Simulation summary

PBEsol+DMFT run on CoAg2Cu (P4/mmm) finished: largest persistent d-electron local moment in the paramagnet = 1.784 μB, maximum instantaneous local moment of a d shell = 1.916 μB
DFT-HSE06 run on TiNbVW (F-43m, No. 216), under 4.5 GPa pressure finished: lowest ω_opt(Γ) (< 0 if imaginary) = 153.9 1/cm
DFT-r2SCAN run on BaSn3 (P63/mmc, No. 194) finished: bulk modulus B_0 = 33 GPa
r2SCAN+rVV10 run on Hf5Te2 (I4/mmm, No. 139) finished: mass density = 11.30 g/cm3, energy above the convex hull of competing phases = 28 meV atom⁻¹, cohesive energy (E_coh) = 5.97 eV atom⁻¹, density of states at the Fermi level = 0.45 per eV per atom